Computed values

With HSE06+D3, we obtain for face-centered cubic argon a cell volume V of 170.1 Å³ and a number of atoms in the cell of 4.
Calculations on HfVN2 (P4/mmm) with DFT-PBEsol yield a cell volume V of 41.05 Å³ and a number of atoms in the cell of 4.
Calculations on La8P4Se3 (C2/m) with HSEsol yield a cell volume V (30 atoms) of 859.2 Å³ and a volume per atom of 28.64 Å³.
Calculations on Pb7ZnSn24Te32 (R3m) with HSEsol yield a cell volume V (hexagonal axes) of 6081 Å³ and a number of atoms in the cell of 192.
Calculations on MnPt9Al2 (P4/mmm) with DFT-r2SCAN yield a cell volume V of 177.6 Å³ and a number of atoms in the cell of 12.
With DFT-r2SCAN, we obtain for Ca2Pd2Zn (C2/c) a cell volume V of 426.0 Å³ and a number of formula units Z of 4.
With RPBE, we obtain for CsScMoWO8 (P3m1) a cell volume V (12 atoms) of 274.5 Å³ and a volume per atom of 22.88 Å³.
With DFT-PBEsol, we obtain for 9R lithium a cell volume V (hexagonal axes) of 180.7 Å³ and a number of atoms in the cell of 9.
Calculations on Zr3Ga3Al2 (Pmmm) with r²SCAN+SOC yield a cell volume V (Z = 1) of 145.0 Å³.
Calculations on Hf3InC2 (P63/mmc) with DFT-r2SCAN yield a cell volume V of 190.8 Å³ and a number of atoms in the cell of 12.
With MACE-MPA-0 (machine-learned potential), we obtain for Na6CrFeSi2C2O14 (Pm) (remark: not the ground state) a cell volume V of 314.7 Å³ and a number of formula units Z of 1.
With DFT-PBEsol, we obtain for Y3As2Se (C2/m) a cell volume V (12 atoms) of 282.4 Å³ and a volume per atom of 23.54 Å³.
Calculations on Sr3Fe2B4C4AsP (Aea2) with DFT-r2SCAN yield a cell volume V (Z = 4) of 843.0 Å³ and a volume per atom of 14.05 Å³.
With vdW-DF-cx, we obtain for CaYIrRh3 (R3m) a cell volume V (hexagonal axes) of 313.4 Å³, a number of atoms in the cell of 18 and a volume per atom of 17.41 Å³.
With r²SCAN+rVV10, we obtain for Cs4CaCl6 (R-3c) a cell volume V (hexagonal axes) of 2379 Å³ and a number of atoms in the cell of 66.
Calculations on CoInIrS4 (P21/m) with r²SCAN+rVV10 yield a cell volume V (14 atoms) of 282.2 Å³ and a volume per atom of 20.16 Å³.
With DFT-r2SCAN, we obtain for chalcopyrite silver aluminum selenide a cell volume V of 393.1 Å³ and a number of formula units Z of 4.
Calculations on SnReS2Se2 (P3m1) with rev-vdW-DF2 yield a cell volume V (Z = 1) of 129.0 Å³.
Calculations on CdAl2Se4 (cadmium aluminum selenide) (C2) with PBEsol+D3 yield a cell volume V (14 atoms) of 341.7 Å³.
Calculations on Au2Ag3Zn6 (C2/m) with DFT-r2SCAN yield a cell volume V of 362.7 Å³, a number of atoms in the cell of 22 and a volume per atom of 16.49 Å³.
Calculations on K2GeF6 (P-3m1) with DFT-r2SCAN yield a cell volume V (Z = 1) of 125.8 Å³.
Calculations on Rh7Zn4P6 (Im-3m) with DFT-r2SCAN yield a cell volume V (34 atoms) of 470.2 Å³.
With DFT-r2SCAN, we obtain for GdMgZn2 (Fm-3m) a cell volume V (16 atoms) of 318.2 Å³ and a volume per atom of 19.89 Å³.
With DFT-PBEsol, we obtain for Ba2AgSb (R3m) a cell volume V (hexagonal axes, 12 atoms) of 500.2 Å³.
Calculations on GaAlSeS2 (P3c1) with r²SCAN+rVV10 yield a cell volume V (Z = 14) of 1492 Å³.
With DFT-r2SCAN, we obtain for Rb2HfF6 (rubidium hexafluorohafnate) (P-3m1) a cell volume V (Z = 1) of 152.4 Å³.
Calculations on Sc3MoSn2N2 (P3m1) with DFT-r2SCAN yield a cell volume V (8 atoms) of 129.6 Å³.
Calculations on MgZn5Se4Te2 (P31m) with AM05 yield a cell volume V (12 atoms) of 299.8 Å³.
With SCAN+rVV10, we obtain for Ca2AsH (P-3m1) a cell volume V (4 atoms) of 100.3 Å³.
Calculations on LiZnSO4F (C2/c) with DFT-PBEsol yield a cell volume V of 354.3 Å³ and a number of atoms in the cell of 32.
With DFT (LDA), we obtain for SrAlGeH (P3m1) a cell volume V of 72.92 Å³, a number of atoms in the cell of 4 and a volume per atom of 18.23 Å³.
With B3LYP, we obtain for 1T-CrTe2 (P-3m1) a cell volume V of 88.32 Å³ and a number of formula units Z of 1.